First-principles data

crystal & symmetry & case & theory & result \\
\hline
BaCaCuZn4Ge3 & P-4m2 & +1.5% isotropic strain within the (001) plane & DFT-HSE06 & N(E) within ~0.4 eV of E_F 0.280 states/eV per atom; elastic strain energy 2.400 meV atom⁻¹; mean in-plane stress σ_∥ (positive = tensile) 1.055 GPa \\
LaPd4ZnAl2 & R-3m & - & OFR2 & N(E) within ~0.4 eV of E_F 0.454 states/eV per atom \\
LaWFe & Imma & - & DFT-PBEsol & N(E) within ~0.4 eV of E_F 1.156 states/eV per atom \\
Ga5Al3N4As4 & R3m & - & MS-B86bl & N(E) within ~0.4 eV of E_F 0.064 states/eV per atom \\
MgLa2Zn4Si3 & C222 & Al substituting for Si (4-fold site), 1 in 9 & DFT-HSE06 & N(E) within ~0.4 eV of E_F 0.212 states/eV per atom \\
Mn6FeCo3Ge6 & P312 & - & DFT-PBEsol & N(E) within ~0.4 eV of E_F 0.881 states/eV per atom; spin polarization P close to the Fermi level -36.72 %; highest spin moment of any atom 2.827 Bohr magnetons; energy of mixing ΔE_mix (reference states: Mn3Fe2Ge3 and Mn3Co2Ge3, both in space group P63/mcm) 8.385 meV atom⁻¹ \\
HfWSi2C4 & P3m1 & - & v2-sregTM & N(E) within ~0.4 eV of E_F 0.358 states/eV per atom \\
CaMg2Y3 & P4/mmm & - & SG4 & N(E) within ~0.4 eV of E_F 1.162 states/eV per atom \\